Calculated properties

Task: estimate the r²SCAN result for LuAlO3 (space group R-3c).
Answer: volume of the conventional unit cell (hexagonal axes, Z = 6) 296.1 Å³

Q: What does GFN1-xTB (tight binding) give for zinc-blende GaP (space group F-43m)?
A: The conventional cell volume is 180.2 Å³ and the number of atoms in the cell is 8.

Q: What does r²SCAN give for V2MoRh9 (space group R3m)?
A: The conventional cell volume (hexagonal axes) is 491.0 Å³ and the number of atoms in the cell is 36.

Task: estimate the GGA-PBEsol result for NaAc2FeO6 (space group Fm-3m) (remark: not the ground state).
Answer: volume of the conventional unit cell (Z = 4) 490.4 Å³

Task: estimate the GGA-PBE result for CuPt-ordered GaAlAs2 (space group R3m).
Answer: unit cell volume (hexagonal axes, 12 atoms) 283.8 Å³

Task: estimate the HISS result for AuAgIn4 (space group P4/mmm).
Answer: conventional cell volume 142.1 Å³ and number of atoms in the cell 6

Task: estimate the HSE result for Ge2SiC (space group P3m1).
Answer: cell volume (4 atoms) 65.68 Å³ and volume per atom 16.42 Å³

Task: estimate the SevenNet-l3i5+D3(BJ) (machine-learned potential) result for RbScZnBr6 (space group P312).
Answer: unit cell volume 297.9 Å³ and number of atoms in the cell 9

Q: What does r²SCAN give for TaWO4 (space group I-4m2)?
A: The cell volume V is 134.9 Å³, the number of formula units Z is 2 and the volume per atom is 11.25 Å³.

Q: What does r²SCAN give for TlBaIO6 (space group P-31c)?
A: The conventional cell volume (Z = 2) is 301.5 Å³.

Q: What does SevenNet-0+D3(BJ) (machine-learned potential) give for Mg2SnSiO6 (space group R3)?
A: The unit cell volume (hexagonal axes) is 303.6 Å³ and the number of formula units Z is 3.

Task: estimate the CHGNet 0.3.0 (machine-learned potential) result for Ba2SiO4 (space group I4/mmm).
Answer: cell volume (14 atoms) 204.9 Å³